Simulation summary

Compound & Space group & Functional & Lowest antisite pair formation energy [eV] \\
\hline
Zr₂NiAl₃ & R-3m & DFT (r2SCAN) & 0.28 \\
Au₂AsP₂ & C2/m & DFT (r2SCAN) & 2.24 \\
Ti2InN & P63/mmc & DFT (r2SCAN) & 3.62 \\